According to DFT (r2SCAN), TiWP2 in P-3m1 has a plasma energy ħω_p of 3.44 eV, an rms electron group velocity at E_F of 3.99 ×10⁵ m/s, a ρλ of 17.5 ×10⁻¹⁶ Ω m², a minimum plasma frequency of 3.02 eV, a ħω_p (max) of 3.63 eV and an electrical resistivity times electron mean free path (ρ·λ) for transport along the best axis of 15.8 ×10⁻¹⁶ Ω m². At the DFT (r2SCAN) level, intermetallic Co2Ir3 in R-3m, rhombohedral shows a plasma energy ħω_p of 6.48 eV, an rms electron group velocity at E_F of 4.63 ×10⁵ m/s, a ρλ of 6.10 ×10⁻¹⁶ Ω m², a minimum plasma frequency of 3.65 eV, a ħω_p (max) of 7.51 eV and an electrical resistivity times electron mean free path (ρ·λ) for transport along the best axis of 4.68 ×10⁻¹⁶ Ω m². According to DFT (r2SCAN), intermetallic CaVRh2 in P4/mmm, tetragonal has a plasma energy ħω_p of 3.67 eV, an rms electron group velocity at E_F of 4.65 ×10⁵ m/s, a ρλ of 19.2 ×10⁻¹⁶ Ω m², a minimum plasma frequency of 3.49 eV, a ħω_p (max) of 3.75 eV and an electrical resistivity times electron mean free path (ρ·λ) for transport along the best axis of 18.8 ×10⁻¹⁶ Ω m². According to DFT (r2SCAN), intermetallic Pd2Au3 in Cmcm, orthorhombic has a plasma energy ħω_p of 5.09 eV, an rms electron group velocity at E_F of 7.74 ×10⁵ m/s, a ρλ of 15.9 ×10⁻¹⁶ Ω m², a minimum plasma frequency of 4.82 eV, a ħω_p (max) of 5.54 eV and an electrical resistivity times electron mean free path (ρ·λ) for transport along the best axis of 14.5 ×10⁻¹⁶ Ω m². According to DFT (r2SCAN), Nb2AlSb3 in P-4m2 has a plasma energy ħω_p of 1.78 eV, an rms electron group velocity at E_F of 3.66 ×10⁵ m/s, a ρλ of 60.1 ×10⁻¹⁶ Ω m², a minimum plasma frequency of 1.58 eV, a ħω_p (max) of 1.88 eV and an electrical resistivity times electron mean free path (ρ·λ) for transport along the best axis of 53.4 ×10⁻¹⁶ Ω m². At the r2SCAN+rVV10 level, La6BiP2Se3 in C2/m, monoclinic shows a plasma energy ħω_p of 3.09 eV, an rms electron group velocity at E_F of 5.26 ×10⁵ m/s, a ρλ of 28.5 ×10⁻¹⁶ Ω m², a minimum plasma frequency of 2.54 eV, a ħω_p (max) of 3.34 eV and an electrical resistivity times electron mean free path (ρ·λ) for transport along the best axis of 24.6 ×10⁻¹⁶ Ω m². According to DFT (r2SCAN), intermetallic Sr2PdAuAl4 in Amm2, orthorhombic has a plasma energy ħω_p of 4.32 eV, an rms electron group velocity at E_F of 6.21 ×10⁵ m/s, a ρλ of 17.4 ×10⁻¹⁶ Ω m², a minimum plasma frequency of 3.64 eV, a ħω_p (max) of 4.88 eV and an electrical resistivity times electron mean free path (ρ·λ) for transport along the best axis of 14.6 ×10⁻¹⁶ Ω m². According to DFT (r2SCAN), the yttrium magnesium cobalt carbide Y2MgCoC in P4/mmm, tetragonal has a plasma energy ħω_p of 2.67 eV, an rms electron group velocity at E_F of 3.13 ×10⁵ m/s, a ρλ of 23.3 ×10⁻¹⁶ Ω m², a minimum plasma frequency of 2.48 eV, a ħω_p (max) of 2.77 eV and an electrical resistivity times electron mean free path (ρ·λ) for transport along the best axis of 21.7 ×10⁻¹⁶ Ω m². At the DFT (r2SCAN) level, Sr3Au3Sn2 in Cmcm shows a plasma energy ħω_p of 3.08 eV, an rms electron group velocity at E_F of 4.36 ×10⁵ m/s, a ρλ of 24.5 ×10⁻¹⁶ Ω m², a minimum plasma frequency of 2.18 eV, a ħω_p (max) of 3.46 eV and an electrical resistivity times electron mean free path (ρ·λ) for transport along the best axis of 19.0 ×10⁻¹⁶ Ω m². At the DFT (r2SCAN) level, intermetallic Zr2PtAl3 in R-3m, rhombohedral shows a plasma energy ħω_p of 2.08 eV, an rms electron group velocity at E_F of 3.36 ×10⁵ m/s, a ρλ of 41.0 ×10⁻¹⁶ Ω m², a minimum plasma frequency of 1.67 eV, a ħω_p (max) of 2.26 eV and an electrical resistivity times electron mean free path (ρ·λ) for transport along the best axis of 36.4 ×10⁻¹⁶ Ω m². At the DFT (r2SCAN) level, the lanthanum palladium platinum germanide La2PdPt3Ge4 in P-4m2, tetragonal shows a plasma energy ħω_p of 4.29 eV, an rms electron group velocity at E_F of 5.29 ×10⁵ m/s, a ρλ of 14.8 ×10⁻¹⁶ Ω m², a minimum plasma frequency of 2.07 eV, a ħω_p (max) of 5.05 eV and an electrical resistivity times electron mean free path (ρ·λ) for transport along the best axis of 10.8 ×10⁻¹⁶ Ω m². According to r2SCAN+rVV10, Ba2AgGa in R3m has a plasma energy ħω_p of 2.33 eV, an rms electron group velocity at E_F of 4.13 ×10⁵ m/s, a ρλ of 40.6 ×10⁻¹⁶ Ω m², a minimum plasma frequency of 2.05 eV, a ħω_p (max) of 2.46 eV and an electrical resistivity times electron mean free path (ρ·λ) for transport along the best axis of 37.8 ×10⁻¹⁶ Ω m². According to DFT (r2SCAN), the strontium silver phosphide SrAgP in P-6m2, hexagonal has a plasma energy ħω_p of 1.09 eV, an rms electron group velocity at E_F of 3.24 ×10⁵ m/s, a ρλ of 151 ×10⁻¹⁶ Ω m², a minimum plasma frequency of 0.84 eV, a ħω_p (max) of 1.20 eV and an electrical resistivity times electron mean free path (ρ·λ) for transport along the best axis of 141 ×10⁻¹⁶ Ω m². According to DFT (r2SCAN), intermetallic Y8Al in I4/mmm, tetragonal has a plasma energy ħω_p of 1.51 eV, an rms electron group velocity at E_F of 1.60 ×10⁵ m/s, a ρλ of 36.7 ×10⁻¹⁶ Ω m², a minimum plasma frequency of 1.35 eV, a ħω_p (max) of 1.78 eV and an electrical resistivity times electron mean free path (ρ·λ) for transport along the best axis of 26.6 ×10⁻¹⁶ Ω m². According to r2SCAN+U, the manganese rhodium oxide MnRhO4 in I4_1md, tetragonal has a plasma energy ħω_p of 1.17 eV, an rms electron group velocity at E_F of 2.09 ×10⁵ m/s, a ρλ of 79.7 ×10⁻¹⁶ Ω m², a minimum plasma frequency of 0.92 eV, a ħω_p (max) of 1.28 eV and an electrical resistivity times electron mean free path (ρ·λ) for transport along the best axis of 69.1 ×10⁻¹⁶ Ω m². According to DFT (r2SCAN), the silver bismuth tin selenide Ag2BiSnSe4 in R3m, rhombohedral has a plasma energy ħω_p of 2.69 eV, an rms electron group velocity at E_F of 3.89 ×10⁵ m/s, a ρλ of 28.3 ×10⁻¹⁶ Ω m², a minimum plasma frequency of 2.43 eV, a ħω_p (max) of 2.82 eV and an electrical resistivity times electron mean free path (ρ·λ) for transport along the best axis of 26.9 ×10⁻¹⁶ Ω m². At the DFT (r2SCAN) level, intermetallic Ca2Au3Zn4In in P-4m2, tetragonal shows a plasma energy ħω_p of 5.64 eV, an rms electron group velocity at E_F of 7.45 ×10⁵ m/s, a ρλ of 12.4 ×10⁻¹⁶ Ω m², a minimum plasma frequency of 3.77 eV, a ħω_p (max) of 6.37 eV and an electrical resistivity times electron mean free path (ρ·λ) for transport along the best axis of 9.85 ×10⁻¹⁶ Ω m². At the DFT (r2SCAN) level, Sc3HfC2Se2 in P3m1 shows a plasma energy ħω_p of 2.98 eV, an rms electron group velocity at E_F of 4.31 ×10⁵ m/s, a ρλ of 24.8 ×10⁻¹⁶ Ω m², a minimum plasma frequency of 0.65 eV, a ħω_p (max) of 3.62 eV and an electrical resistivity times electron mean free path (ρ·λ) for transport along the best axis of 16.9 ×10⁻¹⁶ Ω m². According to DFT (r2SCAN), intermetallic Y2Ni2Ag3 in Cmmm, orthorhombic has a plasma energy ħω_p of 3.75 eV, an rms electron group velocity at E_F of 4.53 ×10⁵ m/s, a ρλ of 17.1 ×10⁻¹⁶ Ω m², a minimum plasma frequency of 3.57 eV, a ħω_p (max) of 3.86 eV and an electrical resistivity times electron mean free path (ρ·λ) for transport along the best axis of 15.3 ×10⁻¹⁶ Ω m². At the DFT (r2SCAN) level, the iron nickel phosphide Fe3NiP8 in P2/m, monoclinic shows a plasma energy ħω_p of 2.16 eV, an rms electron group velocity at E_F of 4.24 ×10⁵ m/s, a ρλ of 47.8 ×10⁻¹⁶ Ω m², a minimum plasma frequency of 0.41 eV, a ħω_p (max) of 3.39 eV and an electrical resistivity times electron mean free path (ρ·λ) for transport along the best axis of 19.5 ×10⁻¹⁶ Ω m². At the DFT (r2SCAN) level, intermetallic Mn3Ga in P4mm, tetragonal shows a plasma energy ħω_p of 2.94 eV, an rms electron group velocity at E_F of 2.67 ×10⁵ m/s, a ρλ of 17.6 ×10⁻¹⁶ Ω m², a minimum plasma frequency of 2.49 eV, a ħω_p (max) of 3.69 eV and an electrical resistivity times electron mean free path (ρ·λ) for transport along the best axis of 13.5 ×10⁻¹⁶ Ω m². At the DFT (r2SCAN) level, the barium silver silicide BaAg3Si in P4/nmm, tetragonal shows a plasma energy ħω_p of 4.10 eV, an rms electron group velocity at E_F of 5.98 ×10⁵ m/s, a ρλ of 19.2 ×10⁻¹⁶ Ω m², a minimum plasma frequency of 3.16 eV, a ħω_p (max) of 5.52 eV and an electrical resistivity times electron mean free path (ρ·λ) for transport along the best axis of 11.4 ×10⁻¹⁶ Ω m². According to r2SCAN+rVV10, the lanthanum copper iodide LaCuI in P-3m1, trigonal has a plasma energy ħω_p of 2.08 eV, an rms electron group velocity at E_F of 3.13 ×10⁵ m/s, a ρλ of 38.9 ×10⁻¹⁶ Ω m², a minimum plasma frequency of 0.30 eV, a ħω_p (max) of 2.54 eV and an electrical resistivity times electron mean free path (ρ·λ) for transport along the best axis of 26.2 ×10⁻¹⁶ Ω m². According to DFT (r2SCAN), intermetallic Y12Cu6Ga in Im-3, cubic has a plasma energy ħω_p of 1.59 eV, an rms electron group velocity at E_F of 2.40 ×10⁵ m/s and a ρλ of 50.0 ×10⁻¹⁶ Ω m². According to DFT (r2SCAN), the barium gold indium germanide Ba2AuIn4Ge3 in P-4m2, tetragonal has a plasma energy ħω_p of 2.75 eV, an rms electron group velocity at E_F of 4.84 ×10⁵ m/s, a ρλ of 35.8 ×10⁻¹⁶ Ω m², a minimum plasma frequency of 1.11 eV, a ħω_p (max) of 3.28 eV and an electrical resistivity times electron mean free path (ρ·λ) for transport along the best axis of 26.0 ×10⁻¹⁶ Ω m². According to DFT (r2SCAN), the palladium gallium germanide Pd14GaGe in Amm2, orthorhombic has a plasma energy ħω_p of 3.32 eV, an rms electron group velocity at E_F of 2.39 ×10⁵ m/s, a ρλ of 12.6 ×10⁻¹⁶ Ω m², a minimum plasma frequency of 3.02 eV, a ħω_p (max) of 3.61 eV and an electrical resistivity times electron mean free path (ρ·λ) for transport along the best axis of 11.2 ×10⁻¹⁶ Ω m². According to DFT (r2SCAN), Zn2Ga4Al3 in P3m1 has a plasma energy ħω_p of 10.04 eV, an rms electron group velocity at E_F of 13.4 ×10⁵ m/s, a ρλ of 6.94 ×10⁻¹⁶ Ω m², a minimum plasma frequency of 9.97 eV, a ħω_p (max) of 10.17 eV and an electrical resistivity times electron mean free path (ρ·λ) for transport along the best axis of 6.86 ×10⁻¹⁶ Ω m². At the DFT (r2SCAN) level, intermetallic IrPtZnGa in F-43m, cubic shows a plasma energy ħω_p of 5.84 eV, an rms electron group velocity at E_F of 6.23 ×10⁵ m/s and a ρλ of 12.4 ×10⁻¹⁶ Ω m². At the DFT (r2SCAN) level, intermetallic HfTiMnCo in P4mm, tetragonal shows a plasma energy ħω_p of 3.20 eV, an rms electron group velocity at E_F of 4.59 ×10⁵ m/s, a ρλ of 23.3 ×10⁻¹⁶ Ω m², a minimum plasma frequency of 2.81 eV, a ħω_p (max) of 3.38 eV and an electrical resistivity times electron mean free path (ρ·λ) for transport along the best axis of 20.8 ×10⁻¹⁶ Ω m². According to DFT (r2SCAN), intermetallic SrPdAl6 in P4/mmm, tetragonal has a plasma energy ħω_p of 5.03 eV, an rms electron group velocity at E_F of 8.87 ×10⁵ m/s, a ρλ of 17.7 ×10⁻¹⁶ Ω m², a minimum plasma frequency of 4.00 eV, a ħω_p (max) of 5.47 eV and an electrical resistivity times electron mean free path (ρ·λ) for transport along the best axis of 15.1 ×10⁻¹⁶ Ω m². According to r2SCAN+rVV10, the cesium rubidium silver bromide Cs2RbAgBr5 in Cmc2_1, orthorhombic has a plasma energy ħω_p of 1.20 eV, an rms electron group velocity at E_F of 3.04 ×10⁵ m/s, a ρλ of 121 ×10⁻¹⁶ Ω m², a minimum plasma frequency of 0.13 eV, a ħω_p (max) of 2.06 eV and an electrical resistivity times electron mean free path (ρ·λ) for transport along the best axis of 41.9 ×10⁻¹⁶ Ω m². At the DFT (r2SCAN) level, the lanthanum palladium germanide La3Pd20Ge6 in Fm-3m, cubic shows a plasma energy ħω_p of 3.04 eV, an rms electron group velocity at E_F of 4.05 ×10⁵ m/s and a ρλ of 23.1 ×10⁻¹⁶ Ω m².